Calculations on amorphous Ge₀.₆₈Ti₀.₃₂O₂ with r²SCAN+rVV10 (remark: a learned potential made the glass; this method failed its lab check; its conductivities tend to be low) yield a κAF(300 K) of 0.723 W/(m·K) and a thermal diffusivity D at T = 300 K of 0.353 mm²/s.
Calculations on Pb₂SnSTeSe (No. 8) with MACE-MPA-0 (machine-learned potential) yield a formation enthalpy of -0.45 eV atom⁻¹.
With r²SCAN+rVV10, we obtain for RhSiTe₃ (No. 148) (at 600 kelvin) a single-grain lattice thermal conductivity κl (a axis, 100 nm grain) of 5.8 W/(m·K), a b-axis lattice thermal conductivity of a single 100 nm grain of 5.8 W/(m·K) and an intragrain lattice thermal conductivity along c for a grain size of 100 nm of 0.44 W/(m·K).
With r2SCAN meta-GGA, we obtain for YFe₄Sb₁₂ (No. 204) a volume per atom of 22.6 Å³ per atom.